Calculated properties

| Crystal | Symmetry | System | experimental value | Theory | Remark | Result |
|---|---|---|---|---|---|---|
| BiInMnO6 | P-31c | - | - | r²SCAN+U | - | rms displacement at 298 K (Bi, c) 0.075 Å; rms displacement at 298 K (Bi, perpendicular to c) 0.055 Å; rms displacement at 298 K (Mn, c) 0.065 Å; rms displacement at 298 K (Mn, perpendicular to c) 0.055 Å; rms displacement at 298 K (In, c) 0.063 Å; rms displacement at 298 K (In, perpendicular to c) 0.066 Å |
| Ge3Si3Sn4 | R3m | - | - | PET-OMAD-S (machine-learned potential) | - | shear modulus (Hill average) 23.06 GPa; Young's modulus (Hill average) 60.81 GPa; elastic constant C11 88.54 GPa; elastic constant C12 37.77 GPa; elastic constant C13 36.80 GPa; elastic constant C33 104.4 GPa |
| vanadium antimonate (VSbO4) | P21/c | - | - | DFT (r2SCAN) | - | elastic constant (C11) 332 GPa; elastic constant (C12) 170 GPa; elastic constant (C13) 152 GPa; elastic constant (C22) 285 GPa; elastic constant (C23) 163 GPa; elastic constant (C33) 395 GPa |
| YbMgNiH4 | P213 | holes | - | r²SCAN + spin-orbit coupling | The undoped crystal's own electrons and holes change the coefficient by 10 μV/K or more up to 10²⁰ per cm³ at 300 K, up to 10²¹ at 600 K and up to 10²¹ at 900 K, and the second set's often at heavier doping and lower temperature too. Those values, of which some even have their sign reversed, hang on the gap, and on giving electrons and holes the same relaxation time. r2SCAN usually makes a gap too narrow. HSE06 gives these bands a gap of 1.86 eV; The holes are so heavy that they may hop rather than move in bands, which the calculation assumes | Seebeck coefficient at 900 K (doping 1e+18 per cm³) -235 μV/K; Seebeck coefficient at 900 K (doping 1e+19 per cm³) -236 μV/K; Seebeck coefficient at 900 K (doping 1e+20 per cm³) -240 μV/K; Seebeck coefficient at 900 K (doping 1e+21 per cm³) -279 μV/K |
| cubic strontium molybdenum trioxide | - | - | formation enthalpy -1280 kJ/mol | DFT (r2SCAN) | - | formation energy -2.6 eV per atom |
| Se6Tl2UZr2 | C2/m | - | - | r²SCAN+rVV10 | - | volume 28 Å³ per atom |
| AtBiRaSr | R3m | - | - | r²SCAN+rVV10 | - | field gradient Vzz (Bi) 11.1 ×10²¹ V/m²; field gradient's asymmetry (Bi) 0.00; quadrupole coupling size (Bi) 113 MHz; highest NQR line (Bi) 18.8 MHz; field gradient Vzz (At) -9.30 ×10²¹ V/m²; field gradient's asymmetry (At) 0.00 |
| La12Pd5Sn | Immm | 119Sn Mössbauer spectrum | - | DFT (r2SCAN) | - | isomer shift against CaSnO3 or SnO2 (Sn) 1.82 mm/s; quadrupole splitting (Sn) -0.52 mm/s; field gradient Vzz (Sn) 5.67 ×10²¹ V/m²; field gradient's asymmetry (Sn) 0.82 |
| BaPdO3 | C2/m | - | - | DFT (r2SCAN) | - | formation energy -1.6 eV per atom |
| cubic KBr (110) on top of rhombohedral RbLaO2 (0001), fit 2 | - | - | - | r²SCAN+rVV10 | - | work of separation 0.226 J/m²; shortest distance across 3.30 Å; interface dipole 0.236 eV |
| LiO8V3Zn2 | C2/c | - | - | r²SCAN+U | - | field gradient Vzz (Li) 0.043 ×10²¹ V/m²; field gradient's asymmetry (Li) 0.83; quadrupole coupling size (Li) 0.041 MHz; highest NQR line (Li) 0.023 MHz; field gradient Vzz (Zn) -1.60 ×10²¹ V/m²; field gradient's asymmetry (Zn) 0.72 |
| Ba2C6MgN6O6 | R-3 | N-site S, chemical potentials set by the host's decomposition products | - | r²SCAN with HSE06 band edges | further charges may be stable | formation energy with Fermi level in mid gap 3.09 eV |